TlZnCsF4 (#42) / r²SCAN / cell volume 509.9 Å³ / number of atoms in the cell 28
AlCu2Rh (#216) / r²SCAN / cell volume 201.5 Å³ / number of atoms in the cell 16
KLiNb2O6 (R3) / MACE-MPA-0 (machine-learned potential) / cell volume (hexagonal axes) 452.9 Å³ / number of formula units Z 3
In3ZnSbTe4 (#1) / LDA / cell volume 293.3 Å³ / number of formula units Z 1 / volume per atom 32.58 Å³